{"compound": "zinc selenide", "space_group": "R3m, rhombohedral", "observed": "ZnSe (F-43m): longitudinal speed of sound = 4.58 km/s, transverse speed of sound = 2.46 km/s, Debye temperature = 273 K", "method": "r2SCAN", "B/G": 2.19, "longitudinal wave speed cL [km/s]": 4.46, "sound velocity vT (shear mode) [km/s]": 2.38, "average sound velocity [km/s]": 2.65, "T_Debye [K]": 279, "κph,min [W/m·K]": 0.64}
{"compound": "Mn8H5", "space_group": "P-4m2, tetragonal", "method": "r2SCAN, with independent particles", "extinction coefficient k of the film at 365 nm": 2.30, "n (film, λ = 365 nm)": 2.02}
{"compound": "MgZn2S3", "space_group": "Imm2, orthorhombic", "method": "r2SCAN", "per-atom electron population of the occupied Zn(3d) states": 10, "barycentre of the filled part of the Zn 3d band referenced to the valence band edge Ev [eV]": -5.81, "per-atom electron population of the occupied S(3p) states": 5.3, "barycentre of the filled part of the S 3p band referenced to the valence band edge Ev [eV]": -2.12}
{"compound": "TaRh2Zn", "space_group": "I4/mmm", "method": "PBEsol + SOC", "superconducting critical temperature Tc at μ* = 0.10 [K]": 0.00, "superconducting critical temperature Tc at μ* = 0.16 [K]": 0.00}
{"compound": "AuCu4Pd", "space_group": "F-43m, cubic", "method": "r2SCAN+SOC", "cell volume per atom [A^3/atom]": 13.0}
{"compound": "melt-quenched amorphous Si37Ge8Se55", "method": "r2SCAN with HSE06's shift", "remark": "a learned potential made the glass", "optical constant n at 1550 nm": 2.500}
{"compound": "Cu3Sn4", "space_group": "R-3m, rhombohedral", "method": "r2SCAN", "bulk modulus [GPa]": 81}
{"compound": "HoNi2P2", "space_group": "I4/mmm, tetragonal", "method": "r2SCAN", "ε1 at 633 nm": 1.8, "Im(ε) at 633 nm": 13}
{"compound": "NiNbGe2", "space_group": "P4/nmm", "method": "PBEsol", "ΔHf [eV/atom]": -0.44}
{"compound": "AuAsTe2", "space_group": "P2, monoclinic", "method": "r2SCAN+rVV10", "per-atom electron population of the occupied Au(5d) states": 9.7, "barycentre of the filled part of the Au 5d band referenced to the valence band edge Ev [eV]": -3.68, "per-atom electron population of the occupied As(4s) states": 1.9, "barycentre of the filled part of the As 4s band referenced to the valence band edge Ev [eV]": -10.84, "per-atom electron population of the occupied As(4p) states": 3.0, "barycentre of the filled part of the As 4p band referenced to the valence band edge Ev [eV]": -4.18}
{"compound": "La3ScSi2", "space_group": "Immm, orthorhombic", "method": "r2SCAN", "ΔHf [eV/atom]": -0.58}
{"compound": "YCu5Si3", "space_group": "Cmcm, orthorhombic", "method": "r2SCAN", "weighted surface energy of the Wulff shape [J/m²]": 1.344, "Wulff area ratio A_{hkl}/A_total for the dominant form [%]": 19, "equilibrium crystal shape (ECS) flatness": 1.05, "particle elongation (Gibbs–Wulff construction)": 1.04, "sphericity of the equilibrium crystal shape": 0.96, "formation energy of a 5 nm nanoparticle [eV/atom]": -0.138}